Calculated properties

Calculations on BaZnGeSe4 in Ama2 with r²SCAN+rVV10 and r²SCAN yield a largest shear thickness coupling k2 of 1.2 %, a largest clamped film e31f of 0.14 C/m² and a largest harvesting figure of 0.27 GPa.

Calculations on B12Co8Fe68Nb12 amorphous alloy with r2SCAN meta-GGA (remark: a learned potential made the glass) yield a harmonic heat capacity (100 K) of 0.222 J/(g K), a harmonic heat capacity (150 K) of 0.307 J/(g K), a harmonic heat capacity (200 K) of 0.355 J/(g K), a harmonic heat capacity (250 K) of 0.384 J/(g K), a harmonic heat capacity (300 K) of 0.402 J/(g K) and a harmonic heat capacity (400 K) of 0.422 J/(g K).

Calculations on conduction-band electrons in monoclinic RhBi2 with HSE06 + SOC yield a Seebeck coefficient at 900 K (doping 1e+18 per cm³) of -2 μV/K, a Seebeck coefficient at 900 K (doping 1e+19 per cm³) of -4 μV/K, a Seebeck coefficient at 900 K (doping 1e+20 per cm³) of -25 μV/K and a Seebeck coefficient at 900 K (doping 1e+21 per cm³) of -93 μV/K.

With r2SCAN meta-GGA, we obtain for Mg3In7 in C2/m, monoclinic a shear modulus of 10.4 GPa, a Young's modulus of 29.1 GPa, a Poisson ratio of 0.39, a density of 6.07 g/cm³, a hydrostatic bulk modulus of 45.5 GPa and a universal anisotropy index of 0.09.

With r²SCAN+rVV10, we obtain for Pt3P2S8 in P-3m1, trigonal a mean Bader basin volume (Pt) of 20.3 Å³, a mean Bader basin volume (P) of 11.0 Å³ and a mean Bader basin volume (S) of 26.5 Å³.

Calculations on Pt5In in Cmmm, orthorhombic with r2SCAN meta-GGA yield a states at Fermi level with spin-orbit coupling of 0.93 per eV per atom.

With r2SCAN meta-GGA, we obtain for Y3Rh8In in R3m, rhombohedral a unscreened plasma energy of free electrons of 3.16 eV, a least unscreened plasma energy over polarisations of 2.90 eV, a lowest plasmon of 10.10 eV, a plasmonic quality −ε1/ε2 at 633 nm of 0.49, a sunlight absorbed by an opaque piece of 33 % and a daylight through a 10 nm film of 19 %.

Calculations on Zn2MnTeO6 in C2/c, monoclinic with r²SCAN+U yield an electron density of states mass of 0.31 m_e, an effective density of conduction states at 300 K of 4.3e+18 per cm³, a distance to the next conduction band of its spin of 2.20 eV, a hole mass of 3.3 m_e, a hole density of states mass of 3.7 m_e and an effective density of valence states at 300 K of 1.8e+20 per cm³.

Calculations on Cu3SiO4 in I-42m, tetragonal with DFT (HSE06) yield a band gap of the HSE06 run from which G0W0 starts of 1.23 eV.

With optB88-vdW, we obtain for CsNaH2 in R3m, rhombohedral a mean electron mass of 0.44 electron masses.

Calculations on Nb3VB8 in P6/mmm, hexagonal with r2SCAN meta-GGA yield a bulk modulus of 295 GPa.

Calculations on a (011)-oriented Li3AuCdAlAs3 surface in C2221, orthorhombic with r2SCAN meta-GGA yield a surface energy of 0.53 J/m².

With HSE06 + SOC, we obtain for conduction-band electrons in K2CN2 in C2/m, monoclinic a Seebeck coefficient at 900 K (doping 1e+18 per cm³) of -592 μV/K, a Seebeck coefficient at 900 K (doping 1e+19 per cm³) of -394 μV/K, a Seebeck coefficient at 900 K (doping 1e+20 per cm³) of -204 μV/K and a Seebeck coefficient at 900 K (doping 1e+21 per cm³) of -65 μV/K.

With PET-MAD-S 1.6 (machine-learned potential), we obtain for YSc2Pd3 in P4/mmm, tetragonal (-0.8% biaxial strain in the (001) plane) a volume of 18.9 Å³ per atom.

With DFT (PBEsol), we obtain for Ca4AsS2Cl in I4/mmm, tetragonal a lowest optical phonon at the zone centre (negative if imaginary) of 101.6 cm⁻¹.

Calculations on LaOI in P4/nmm, tetragonal with r²SCAN+D3(BJ) (remark: without LO-TO splitting) yield a top optical phonon of 462 cm⁻¹.

With r²SCAN+rVV10, we obtain for BaSnS3 in Pnma, orthorhombic (at 300 K) a cubic forces at classical thermal displacements percent of harmonic of 19, a four phonon percent of heat carrying phonons scattering of 5 and a tunnelling percent of conductivity of 7.

Calculations on Mg4ZnO5 in I4/mmm, tetragonal with DFT (PBEsol) yield a lowest optical phonon at the zone centre (negative if imaginary) of 130.6 cm⁻¹, a mean electronic relative permittivity of 3.560, a mean lattice thermal conductivity at 300 K of 20.05 W/(m K), a lattice thermal conductivity across the c axis at 300 K of 22.41 W/(m K), a mean lattice thermal conductivity at 300 K with a single isotope of each element of 20.92 W/(m K) and a long-wavelength refractive index (mean over directions) of 1.887.

Calculations on Tl2InGaSe4 in I-4 with HSE06 hybrid DFT yield a calculated band gap of 2.32 eV.

Calculations on ScZr3 in Imm2, orthorhombic with r2SCAN meta-GGA yield an electrons per atom (filled shells, Sc 3d) of 1.8, a band centre from the Fermi level (filled shells, Sc 3d) of -1.07 eV, an electrons per atom (filled shells, Zr 4d) of 3.1 and a band centre from the Fermi level (filled shells, Zr 4d) of -1.29 eV.

With r2SCAN meta-GGA, we obtain for Aurivillius-phase Bi2W2O9 in Pbcn, orthorhombic an energy of formation of -1.99 eV per atom.

Calculations on MgRhGa in P-6m2, hexagonal with r2SCAN meta-GGA yield a mean Bader basin volume (Mg) of 5.6 Å³, a mean Bader basin volume (Rh) of 24.2 Å³ and a mean Bader basin volume (Ga) of 17.6 Å³.

With HSE06 hybrid DFT, we obtain for Al incorporated on the Ge sublattice (Al_Ge) in α-Ga4GeO8 in C2/m, monoclinic (remark: further charges may be stable) a transition level above valence band (+1/0) of 0.73 eV, a transition level below conduction band (+1/0) of 3.55 eV, a transition level above valence band (0/-1) of 0.97 eV and a transition level below conduction band (0/-1) of 3.30 eV.

Calculations on Mg3Pt2Ge2 in Pbcm, orthorhombic with r2SCAN meta-GGA yield a mean Bader charge (Mg) of 1.62 e, a mean Bader charge (Pt) of -1.89 e and a mean Bader charge (Ge) of -0.53 e.

Calculations on Ru5Al4Sn in P4/mmm, tetragonal with r2SCAN meta-GGA yield a permittivity at 633 nm (ε1) of 2.0 and a permittivity at 633 nm (ε2) of 5.6.

With HSE06 + SOC, we obtain for conduction-band electrons in Ba4Bi3SbO12 in C2/m, monoclinic a highest power factor over relaxation time (300 K) of 8.0 ×10¹⁰ W/(m K² s), a highest power factor over relaxation time (600 K) of 22 ×10¹⁰ W/(m K² s) and a highest power factor over relaxation time (900 K) of 30 ×10¹⁰ W/(m K² s).

With r2SCAN meta-GGA, we obtain for TiGaSn in I4/mmm, tetragonal a density of 6.71 g/cm³, an energy above competing phases of 104 meV/atom, a cohesive energy of 3.87 eV/atom and a states at Fermi level of 0.54 per eV per atom.

With r2SCAN meta-GGA, we obtain for Ta2VO6 in P-31m, trigonal (remark: doubtful) a mean electron mass of 1.20 electron masses.

With HSE06 hybrid DFT, we obtain for Na2VCl6 in P21/c, monoclinic a calculated band gap of 2.49 eV.

With r2SCAN meta-GGA, we obtain for CsK2Yb(PO4)2 in P-3m1, trigonal a rms displacement at 298 K (P, c) of 0.084 Å, a rms displacement at 298 K (P, perpendicular to c) of 0.072 Å, a rms displacement at 298 K (O, c) of 0.136 Å and a rms displacement at 298 K (O, perpendicular to c) of 0.124 Å.

Calculations on Dy5Mg2 in I4/mmm, tetragonal with DFT (PBEsol) yield a density of 7.36 g/cm³, an energy above competing phases of 28 meV/atom and a states at Fermi level of 1.09 per eV per atom.

With r2SCAN meta-GGA, we obtain for the (110) surface of Ba3Gd2O7 in I4/mmm a work function of 4.20 eV.